Computed values

Compound, Symmetry, Case, Theory, Result
KIrSe2, #160, -, PET-OMat-S (machine-learned potential), lowest optical phonon at the zone centre (negative if imaginary) 90.91 cm⁻¹; mean lattice thermal conductivity at 300 K 6.114 W/(m K); lattice thermal conductivity across the c axis at 300 K 8.495 W/(m K); lattice thermal conductivity along the c axis at 300 K 1.354 W/(m K); mean lattice thermal conductivity at 300 K with a single isotope of each element 6.199 W/(m K)
Ta5Fe, #65, -, MACE-MPA-0 (machine-learned potential), lowest optical phonon at the zone centre (negative if imaginary) 82.61 cm⁻¹
SrAg2PbCl6, #148, 4.5 GPa, DFT-r2SCAN, lowest optical phonon at the zone centre (negative if imaginary) 32.96 cm⁻¹; mean electronic relative permittivity 3.810; long-wavelength refractive index (mean over directions) 1.952; birefringence (extraordinary less ordinary index) 0.071
In3Ga4SbAs6, R3m, -, PET-OMat-S (machine-learned potential), lowest optical phonon at the zone centre (negative if imaginary) 25.71 cm⁻¹
WNi2, Immm, -1% biaxial strain in the (001) plane, DFT-PBEsol, lowest optical phonon at the zone centre (negative if imaginary) 149.8 cm⁻¹
yttrium orthoaluminate (YAlO3), #74, -, vdW-DF3-opt1, lowest optical phonon at the zone centre (negative if imaginary) 114.6 cm⁻¹
BaYBi, #139, -, PET-MAD-S 1.6 (machine-learned potential), lowest optical phonon at the zone centre (negative if imaginary) 45.84 cm⁻¹
AlGa2SbO7, Cm, -, DFT-r2SCAN, lowest optical phonon at the zone centre (negative if imaginary) 32.39 cm⁻¹; mean electronic relative permittivity 3.634; long-wavelength refractive index (mean over directions) 1.906
TiCo5, F-43m, -, PET-OMat-S (machine-learned potential), lowest optical phonon at the zone centre (negative if imaginary) 44.06 cm⁻¹
Ge2O, P-3m1, -, DFT-HSE06, lowest optical phonon at the zone centre (negative if imaginary) -263.3 cm⁻¹
NbV3C4, Pmm2, -, DFT-PBEsol, lowest optical phonon at the zone centre (negative if imaginary) 115.2 cm⁻¹
NaLiTa2S4, #164, -0.5% (0001) biaxial strain, PET-OMAD-S (machine-learned potential), lowest optical phonon at the zone centre (negative if imaginary) 43.25 cm⁻¹